First-principles data

1. Ba2HfTiO6 [P4mm]: r2SCAN+rVV10 volume of the conventional unit cell 136.6 Å³, number of formula units Z 1